According to PET-OMat-S (machine-learned potential), rhombohedral CdHgZn3S5 (space group R3m, no. 160) has a conventional cell volume (hexagonal axes) of 679.0 Å³ and a number of atoms in the cell of 30.
At the r²SCAN level, monoclinic CeOsGa (space group C2/m, no. 12) shows a unit cell volume (Z = 4) of 244.1 Å³.
According to PBEsol, Zr2Pt2GeSn (space group R3m) has a unit cell volume (hexagonal axes) of 364.2 Å³ and a number of formula units Z of 3.
According to PBEsol, Zr3TiAg2Cu2 (space group I4mm) has a unit cell volume of 278.4 Å³ and a number of formula units Z of 2.
At the PBEsol level, cubic LiMgAgSn (space group F-43m, no. 216) shows a cell volume V (Z = 4) of 292.9 Å³.
At the rigid-ion Morse (force field) level, ilmenite-type MgSnO3 shows a volume of the unit cell (hexagonal axes) of 343.6 Å³, a number of formula units Z of 6 and a volume per atom of 11.45 Å³.
According to r²SCAN, triclinic InGa3B4As6Sb2 (space group P1, no. 1) has a volume of the conventional unit cell of 315.7 Å³ and a number of formula units Z of 1.
At the r2SCAN+rVV10 level, tetragonal NaBrF4 (space group I4/mcm, no. 140) shows a cell volume V of 330.7 Å³ and a number of atoms in the cell of 24.
At the rev-vdW-DF2 level, monoclinic Ga2AsN (space group Cm, no. 8) shows a unit-cell volume (Z = 6) of 397.4 Å³.
According to r2SCAN+rVV10, orthorhombic La3RhBi (space group Cmcm, no. 63) has a cell volume (20 atoms) of 619.0 Å³.
According to PET-OMat-S (machine-learned potential), monoclinic TiPdSi2 (space group P2_1/m, no. 11) has a conventional cell volume (8 atoms) of 121.2 Å³ and a volume per atom of 15.15 Å³.
According to GFN1-xTB (tight binding), hexagonal Ti3SiC4 (space group P-6m2, no. 187) has a cell volume of 85.69 Å³ and a number of atoms in the cell of 8.
According to r²SCAN, cubic SrMgRh4 (space group F-43m, no. 216) has a cell volume V (Z = 4) of 419.3 Å³.
At the r2SCAN+U level, monoclinic K4Fe2O5 (space group P2_1/c, no. 14) shows a cell volume of 367.6 Å³ and a number of formula units Z of 2.
According to PBE+D3, alpha-GaF3 has a unit cell volume (hexagonal axes, Z = 6) of 287.5 Å³.
At the PBE0 level, YTe3 (space group Cmcm) shows a volume of the conventional unit cell (16 atoms) of 487.0 Å³.
At the r²SCAN level, cubic Sc4MgRu3 (space group Im-3m, no. 229) shows a unit cell volume (16 atoms) of 277.0 Å³.
According to r²SCAN, tetragonal Ru4CoAl5 (space group P4/mmm, no. 123) has a unit cell volume (Z = 1) of 129.2 Å³ and a volume per atom of 12.92 Å³.
According to PBEsol, Rh3Cu4 (space group I4/mmm) has a volume of the unit cell of 173.3 Å³ and a number of atoms in the cell of 14.
At the PET-MAD-S 1.6+D3(BJ) (machine-learned potential) level, rhombohedral Bi2S3 (space group R-3m, no. 166) shows a volume of the conventional unit cell (hexagonal axes, 15 atoms) of 389.2 Å³.
According to PET-OMat-S (machine-learned potential), trigonal Tl2Se (space group P-3m1, no. 164) has a conventional cell volume of 106.5 Å³, a number of atoms in the cell of 3 and a volume per atom of 35.52 Å³.
At the r²SCAN level, CaCe2PbN (space group P4/mmm) shows a conventional cell volume of 124.0 Å³ and a number of formula units Z of 1.
According to optB88-vdW, 3C-SiC (space group F-43m) has a cell volume V of 84.08 Å³ and a number of atoms in the cell of 8.
At the r²SCAN level, trigonal PbSi4C3Ge2 (space group P3m1, no. 156) shows a cell volume V of 150.5 Å³ and a number of atoms in the cell of 10.
According to PET-OMat-S+D3(BJ) (machine-learned potential), Al2Se3 (space group Cc) has a cell volume V of 487.2 Å³ and a number of atoms in the cell of 20.
At the r²SCAN level, rhombohedral In6AlSb7 (space group R3m, no. 160) shows a cell volume (hexagonal axes, Z = 3) of 1444 Å³.
At the PBEsol level, trigonal Rb2PtC2 (space group P-3m1, no. 164) shows a unit-cell volume of 128.0 Å³ and a number of atoms in the cell of 5.
At the PET-OMat-S (machine-learned potential) level, tetragonal GdAgGa2Al (space group I-4m2, no. 119) shows a cell volume of 196.5 Å³ and a number of atoms in the cell of 10.
According to LDA, tetragonal FeAlGe (space group P4/nmm, no. 129) has a volume of the conventional unit cell of 81.20 Å³, a number of formula units Z of 2 and a volume per atom of 13.53 Å³.
At the PET-OMat-S (machine-learned potential) level, cubic NaAgSe (space group F-43m, no. 216) shows a volume of the conventional unit cell of 283.6 Å³ and a number of formula units Z of 4.
According to PBEsol, cubic diamond (C) has a volume of the conventional unit cell of 44.95 Å³, a number of atoms in the cell of 8 and a volume per atom of 5.619 Å³.
At the PBEsol level, WRuCu2 (space group I-4m2) shows a volume of the unit cell (8 atoms) of 103.3 Å³.